We ran DFT (PBEsol) on S₄TeZn₅ [No. 119] and found that its conventional cell volume (20 atoms) is 416.5 Å³ and its volume per atom is 20.82 Å³.
When strontium gallium tantalate [No. 87] is calculated with DFT (PBEsol), the conventional cell volume is 243.3 Å³ and the number of atoms in the cell is 20.
When Ni₂RuW [No. 123] is calculated with DFT (PBEsol), the conventional cell volume is 49.46 Å³ and the number of formula units Z is 1.
When GaO₃Sc [No. 194] is calculated with MACE-MPA-0 (machine-learned potential), the conventional cell volume is 113.7 Å³ and the number of atoms in the cell is 10.
When BaPt2Al2 [I4/mmm] is calculated with DFT (PBEsol), the conventional cell volume (Z = 2) is 206.7 Å³ and the volume per atom is 20.67 Å³.
When hexavanadium tridecaoxide [No. 12] is calculated with revPBE, the conventional cell volume is 453.3 Å³, the number of formula units Z is 2 and the volume per atom is 11.93 Å³.
When Fe₂WZr [No. 123] is calculated with rMS-RPBEl, the conventional cell volume is 58.92 Å³, the number of formula units Z is 1 and the volume per atom is 14.73 Å³.
We ran DFT (PBEsol) on NaK2Cl3 [I4/mmm] and found that its conventional cell volume is 334.7 Å³ and its number of atoms in the cell is 12.
We ran GFN1-xTB (tight binding) on GeSi₇ [No. 121] and found that its conventional cell volume (16 atoms) is 356.6 Å³ and its volume per atom is 22.29 Å³.
When S₃TlYZn [No. 63] is calculated with r2SCAN+rVV10, the conventional cell volume (24 atoms) is 577.7 Å³.
We ran Stillinger-Weber (force field) on CdHgTe₃Zn [No. 156] and found that its conventional cell volume is 191.1 Å³, its number of formula units Z is 1 and its volume per atom is 31.85 Å³.
We ran r2SCANh on BrCaO₂Sb [No. 11] and found that its conventional cell volume (Z = 2) is 202.1 Å³.
When MoTaW₁₂ [No. 2] is calculated with r2SCAN meta-GGA, the conventional cell volume is 224.1 Å³, the number of atoms in the cell is 14 and the volume per atom is 16.01 Å³.
We ran r2SCAN meta-GGA on Mo₂N₄Na₈O₃S [No. 1] and found that its conventional cell volume (Z = 1) is 289.2 Å³.
We ran DFT (PBEsol) on Fe₅PdPt₄ [No. 47] and found that its conventional cell volume (10 atoms) is 133.6 Å³.
When FeNbS₄ [No. 187] is calculated with PBE+D3(BJ), the conventional cell volume (Z = 1) is 102.9 Å³.
We ran r2SCAN meta-GGA on CdCuScTe₄Tl₂ [No. 8] and found that its conventional cell volume is 550.3 Å³ and its number of formula units Z is 2.
When InBO3 [Pmmn] is calculated with DFT (PBE), the conventional cell volume is 115.1 Å³, the number of atoms in the cell is 10 and the volume per atom is 11.51 Å³.
We ran DFT (PBEsol) on KLaO₄Zr [No. 129] and found that its conventional cell volume is 219.1 Å³ and its number of atoms in the cell is 14.
We ran DFT (PBEsol) on Cl₂F₂RbSc [No. 123] and found that its conventional cell volume (Z = 1) is 137.0 Å³.
When Ti2SiPTe2 [P-4m2] is calculated with DFT-LDA, the conventional cell volume (Z = 1) is 113.9 Å³.
When MoPd₃Pt₃ [No. 176] is calculated with r2SCAN meta-GGA, the conventional cell volume (Z = 2) is 210.7 Å³.
We ran r2SCAN+U on AuO₆SbW [No. 15] and found that its conventional cell volume is 501.1 Å³ and its number of atoms in the cell is 36.
We ran HSE12s+SOC on CdPb₄STe₄ [No. 160] and found that its conventional cell volume (hexagonal axes) is 938.6 Å³ and its number of atoms in the cell is 30.